Calculated properties

| Compound | Symmetry | Method | Result |
|---|---|---|---|
| Ni2 Pt1 | #12 | MACE-MPA-0 (machine-learned potential) | unit cell volume (12 atoms) 151.7 Å³ |
| Ge4 S1 Se1 Te2 | #160 | HSE03 | unit cell volume (hexagonal axes) 592.4 Å³; number of formula units Z 3 |
| ScBr2I | C2/m | rVV10 | unit cell volume (16 atoms) 530.7 Å³ |
| Rh4 Ru1 Zr5 | #123 | r2SCAN | unit cell volume 175.9 Å³; number of atoms in the cell 10 |
| Ag2PbZrS2Se2 | C2 | r2SCAN | unit cell volume (16 atoms) 418.8 Å³ |
| Fe1 Mn1 Pd6 | #123 | PBEsol | unit cell volume (8 atoms) 113.5 Å³; volume per atom 14.19 Å³ |
| B4 Ce1 Fe4 | #86 | PBE | unit cell volume (18 atoms) 186.3 Å³ |
| antifluorite Ca2Sn | - | r2SCAN | unit cell volume (12 atoms) 430.8 Å³ |